Calculated properties

[r2SCAN] VFe3Al2 (Cmmm): atomic volume = 12.0 Å3/atom
[r²SCAN with HSE06 band edges] Si, P in an interstitial position (Pᵢ), optimal growth conditions for forming the defect: ΔE_f(q = +1) with the Fermi energy at the VBM = 3.02 eV, ΔE_f(q = 0) with the Fermi energy at the VBM = 3.62 eV, ΔE_f(q = -1) with the Fermi energy at the VBM = 4.39 eV
[r²SCAN+SOC] rhombohedral Rb₂Hg(SeO₃)₂ (R3̄m, #166): SOC-induced valence-band spin splitting = 0.00 meV, valence-band spin-splitting coefficient α = 0.00 eV Å, magnitude of the conduction-band spin splitting = 0.00 meV, conduction-band spin-splitting coefficient α = 0.00 eV Å
[HSE06] tetragonal CaMg₃SiN₄ (I4₁/a, #88), substitutional Al impurity at the Si site (AlSi) (remark: further charges may be stable): acceptor ionization energy (0/-1) = 0.56 eV, (0/-1) acceptor level below the conduction band = 3.14 eV
[r²SCAN+rVV10] Ti2TaCN2 (Imm2): density of states N(E) averaged over approximately E_F ± 0.2 eV = 0.355 states/eV per atom, intraband plasma frequency ω_p (isotropic average) = 6.681 eV, directionally averaged resistivity–mean free path product = 8.145 10⁻¹⁶ Ω m²
[HSE06] orthorhombic PuI₂Cl (Immm, #71): calculated monolayer bandgap E_g = 2.77 eV
[r2SCAN] orthorhombic CsMg₂Zn₂As₃ (Pmmm, #47), neutral As self-interstitial (Asᵢ), vs. pure elements, 32 atoms/cell: formation enthalpy = 2.01 eV
[r²SCAN+rVV10] CaCu2SnGeTe4 (Cm): magnetic moment per atom = 0.00 Bohr magnetons per atom